Computed values

Crystal, Space group, measured, Theory, Result
tetragonal Ba₈AuSb₅, "I4̄, #82", -, r²SCAN+rVV10 shifted to the HSE06 gap, RI at 589 nm (polarization ⊥ c) 3.66; RI at 589 nm (along c) 3.59
BaSr2(BO3)2, C2/m, -, r²SCAN shifted to the HSE06 gap, n at 589 nm along the indicatrix axis 8° from the crystallographic c axis 1.70; RI at 589 nm (along b) 1.74; refractive index at 589 nm nearly parallel to a* 1.76
TlBS3, P21/c, -, r²SCAN shifted to the HSE06 gap, "refractive index at 589 nm for light polarized along a 2.49; RI at 589 nm (along b) 2.55; n(589 nm, E ⊥ ab) 2.68"
monoclinic CsTeSe₃, "P2₁/c, #14", -, r²SCAN+rVV10 shifted to the HSE06 gap, refractive index for 589 nm light polarised at an angle of 35° to the a-axis 3.00; RI at 589 nm (along b) 4.00; n at 589 nm along the indicatrix axis 41° from the crystallographic c axis 4.08
orthorhombic Bi₂OSe₂, "Cmc2₁, #36", -, r²SCAN+rVV10 shifted to the HSE06 gap, refractive index at 589 nm for light polarized along a 4.78; RI at 589 nm (along b) 4.56; RI at 589 nm (along c) 4.14
monoclinic RbBiMo₂O₈, "P2₁/c, #14", -, r²SCAN shifted to the HSE06 gap + spin-orbit coupling, RI at 589 nm (along b) 2.18; refractive index for 589 nm light polarised at an angle of 7° to the a-axis 2.25; n(589 nm) nearly ⊥ ab 2.27
tetragonal HgIn₂Se₄, "I4̄, #82", -, r²SCAN+rVV10 shifted to the HSE06 gap, RI at 589 nm (polarization ⊥ c) 3.02; RI at 589 nm (along c) 3.07
monoclinic Ba₃WO₆, "C2/m, #12", -, r²SCAN shifted to the HSE06 gap, RI at 589 nm (along b) 2.08; refractive index for 589 nm light polarised at an angle of 15° to the a-axis 2.08; n at 589 nm along the indicatrix axis 49° from the crystallographic c axis 2.11
triclinic C₁₆H₁₃BrO₂S, "P1̄, #2", -, r²SCAN+rVV10 shifted to the HSE06 gap, refractive index for 589 nm light polarised at an angle of 21° to the a-axis 1.63; refractive index at 589 nm in a direction 35° from the b axis 1.96; n at 589 nm along the indicatrix axis 18° from the crystallographic c axis 2.36
monoclinic Tl₂TcI₂Br₄, "C2/m, #12", -, r²SCAN+rVV10 shifted to the HSE06 gap, RI at 589 nm (along c) 2.87; index of refraction for 589 nm light polarized perpendicular to the bc-plane 2.90; RI at 589 nm (along b) 3.01
monoclinic BiGeF₇, "P2₁, #4", -, r²SCAN shifted to the HSE06 gap, RI at 589 nm (along b) 1.59; refractive index for 589 nm light polarised at an angle of 32° to the a-axis 1.60; n at 589 nm along the indicatrix axis 42° from the crystallographic c axis 1.61
tetragonal MgGaAlTe₄, "I4̄, #82", -, r²SCAN+rVV10 shifted to the HSE06 gap, RI at 589 nm (polarization ⊥ c) 2.96; RI at 589 nm (along c) 3.02
monoclinic K₂TiSi₆O₁₅, "P2₁, #4", "K2TiSi6O15 (davanite, P-1): refractive index 1.668 (at 589 nm, greatest principal value)", r²SCAN shifted to the HSE06 gap, refractive index for 589 nm light polarised at an angle of 5° to the a-axis 1.61; RI at 589 nm (along b) 1.62; n(589 nm) nearly ⊥ ab 1.63
monoclinic C₁₃H₁₇BrO₅S, "P2₁, #4", -, r²SCAN+rVV10 shifted to the HSE06 gap, RI at 589 nm (along b) 1.62; refractive index for 589 nm light polarised at an angle of 51° to the a-axis 1.74; n at 589 nm along the indicatrix axis 37° from the crystallographic c axis 1.76
trigonal Sr₆N₃H₂I, "P3̄m1, #164", -, r²SCAN shifted to the HSE06 gap, RI at 589 nm (polarization ⊥ c) 2.34; RI at 589 nm (along c) 2.43
NaZnGaF6, P-31c, -, r²SCAN shifted to the HSE06 gap, RI at 589 nm (polarization ⊥ c) 1.43; RI at 589 nm (along c) 1.40
monoclinic Na₂VCl₅, "C2/m, #12", -, r²SCAN+U+rVV10 shifted to the HSE06 gap, RI at 589 nm (along b) 1.69; index of refraction for 589 nm light polarized perpendicular to the bc-plane 1.78; RI at 589 nm (along c) 1.81
orthorhombic TlAg₂PdF₈, "Cmmm, #65", -, r²SCAN shifted to the HSE06 gap, refractive index at 589 nm for light polarized along a 3.98; RI at 589 nm (along b) 2.66; RI at 589 nm (along c) 2.19
rhombohedral Li₄SnSb₂, "R3̄m, #166", -, r²SCAN shifted to the HSE06 gap, RI at 589 nm (polarization ⊥ c) 5.00; RI at 589 nm (along c) 5.31
orthorhombic C₅H₉NO₄, "Ibam, #72", -, r²SCAN+rVV10 shifted to the HSE06 gap, refractive index at 589 nm for light polarized along a 1.67; RI at 589 nm (along b) 1.76; RI at 589 nm (along c) 1.47
monoclinic Ca₄MgNi₃Si₈O₂₄, "C2, #5", -, r²SCAN+U shifted to the HSE06 gap, n at 589 nm along the indicatrix axis 35° from the crystallographic c axis 1.70; RI at 589 nm (along b) 1.72; refractive index for 589 nm light polarised at an angle of 51° to the a-axis 1.73
tetragonal BaNbO₂N, "P4mm, #99", -, r²SCAN shifted to the HSE06 gap, RI at 589 nm (polarization ⊥ c) 2.27; RI at 589 nm (along c) 2.52
rhombohedral Sr₄ZnRe₂O₁₂, "R3̄m, #166", -, r²SCAN shifted to the HSE06 gap, RI at 589 nm (polarization ⊥ c) 2.40; RI at 589 nm (along c) 2.35
monoclinic Tl₃Ca₂PaSe₆, "C2/m, #12", -, r²SCAN+rVV10 shifted to the HSE06 gap, "refractive index at 589 nm for light polarized along a 2.80; RI at 589 nm (along b) 2.81; n(589 nm, E ⊥ ab) 2.98"
orthorhombic LiNi₂O₄, "Imma, #74", -, r²SCAN+U shifted to the HSE06 gap, refractive index at 589 nm for light polarized along a 2.83; RI at 589 nm (along b) 2.93; RI at 589 nm (along c) 2.82
monoclinic Tl₂BaThS₄, "P2/m, #10", -, r²SCAN+rVV10 shifted to the HSE06 gap, refractive index for 589 nm light polarised at an angle of 33° to the a-axis 2.67; RI at 589 nm (along b) 2.69; n at 589 nm along the indicatrix axis 14° from the crystallographic c axis 2.80
orthorhombic SO₂Cl₂, "Fdd2, #43", -, r²SCAN+rVV10 shifted to the HSE06 gap, refractive index at 589 nm for light polarized along a 1.77; RI at 589 nm (along b) 1.66; RI at 589 nm (along c) 1.72
orthorhombic Ag₂(NO₃)Br, "Pnma, #62", -, r²SCAN shifted to the HSE06 gap, refractive index at 589 nm for light polarized along a 2.01; RI at 589 nm (along b) 2.14; RI at 589 nm (along c) 1.98
orthorhombic FrZnCrF₆, "Imma, #74", -, r²SCAN+U shifted to the HSE06 gap, refractive index at 589 nm for light polarized along a 1.56; RI at 589 nm (along b) 1.54; RI at 589 nm (along c) 1.56
orthorhombic CsLiTiSe₃, "Cmcm, #63", -, r²SCAN+rVV10 shifted to the HSE06 gap, refractive index at 589 nm for light polarized along a 2.93; RI at 589 nm (along b) 2.80; RI at 589 nm (along c) 4.27
monoclinic CsPbVO₄, "P2₁/m, #11", -, r²SCAN shifted to the HSE06 gap, n at 589 nm along the indicatrix axis 33° from the crystallographic c axis 1.91; RI at 589 nm (along b) 1.93; refractive index for 589 nm light polarised at an angle of 16° to the a-axis 1.99
CsFeScF6, C2, -, r²SCAN+U shifted to the HSE06 gap, n(589 nm) nearly ⊥ ab 1.45; RI at 589 nm (along b) 1.46; refractive index for 589 nm light polarised at an angle of 9° to the a-axis 1.46